Calculations on K2NbSbO6 (#225) with DSH yield a calculated band gap of 5.04 eV.

With DFT-PBEsol, we obtain for Ir2Rh3Pt2 (C2/m) a calculated band gap of 0.00 eV.

With DFT-HSE06, we obtain for CaSb4Te7 (#164) a calculated band gap of 0.61 eV.

Calculations on ordered YSc0.5In0.5N2 (#123) (+1.5% (001) biaxial strain) with vdW-DF3-opt1 yield a calculated band gap of 0.00 eV.

With DFT-PBEsol, we obtain for the La-Ir-Al compound LaIrAl6 (#123) a calculated band gap of 0.00 eV.

With DFT-HSE06, we obtain for CaV2O6 (C2/m) a calculated band gap of 4.59 eV.

With r2SCAN, corrected for spin-orbit coupling, we obtain for WOCl4 (#79) a calculated band gap of 2.11 eV.

Calculations on AgMnCl5 (silver manganese chloride) (#9) with DFT-HSE06 yield a calculated band gap of 1.43 eV.

Calculations on Li4Fe2WTeO12 (#1) with r2SCAN+U yield a calculated band gap of 0.50 eV.

With GW (G0W0@PBE), we obtain for ordered InTa0.5Nb0.5O4 (#3) a calculated band gap of 4.93 eV.

With DFT-HSE06, we obtain for ordered La2Ge0.5Si0.5Se (#74) a calculated band gap of 0.00 eV.

Calculations on CaTiGe2O7 (C2) (+1% biaxial strain in the (001) plane, other dimensions held) with DFT-PBEsol yield a calculated band gap of 3.09 eV.

Calculations on BaAuN (barium gold nitride) (#12) with DFT-HSE06 yield a calculated band gap of 0.00 eV.

Calculations on Zr2VPd4As4 (Pm) with DFT-r2SCAN yield a calculated band gap of 0.00 eV.

With DFT-r2SCAN, we obtain for the Y-Ni-Ag compound Y4NiAg (#216) a calculated band gap of 0.00 eV.

Calculations on SrAgNbO4 (Cccm) with DFT-HSE06 yield a calculated band gap of 2.47 eV.

Calculations on RbAgTe (rubidium silver telluride) (#194) with r2SCAN+rVV10 yield a calculated band gap of 0.93 eV.

With DFT-r2SCAN, we obtain for Pd3CrSe4 (palladium chromium selenide) (#215) a calculated band gap of 0.00 eV.

Calculations on Cd2HgSeTe2 (#44) with DFT-PBEsol yield a calculated band gap of 0.00 eV.

Calculations on SbPO4 (#11) with G0W0 with spin-orbit coupling yield a calculated band gap of 6.26 eV.

With DFT-HSE06, we obtain for Hf3ZrPd4Ge4 (Pm) (+0.5% biaxial strain in the (001) plane) a calculated band gap of 0.00 eV.

Calculations on the (110) face of Ba-Zn compound BaZn (#221) (16.9 Å thick) with DFT-r2SCAN yield a calculated band gap of 0.00 eV.

With r2SCAN+rVV10, we obtain for NH4ZnBr3 (#1) a calculated band gap of 3.94 eV.

With DFT-HSE06, we obtain for C12H12Br2CuN2O3 (#2) a calculated band gap of 3.78 eV.